Calculated properties

According to r2SCAN+rVV10, NaLiZn2Sb2 [P-4m2] has a total spin moment of 0.00 μB/formula unit.

At the HSE06 hybrid DFT level, TaMn4PtC2 [Immm] (remark: doubtful: it relaxed to a cell whose proportions differ from the given one's by over 8%; another spin order may be lower) shows a net moment per formula unit of 15.47 μB.

According to HSE06 hybrid DFT, Yb₂Eu₂Bi₂O [No. 139] (remark: 4f moments left out; another spin order may be lower) has a magnetic moment of 14.00 μB/formula unit.

At the r2SCAN meta-GGA level, KNaCu₄Te₄ [No. 194] shows a magnetic moment of 0.00 μB per formula unit.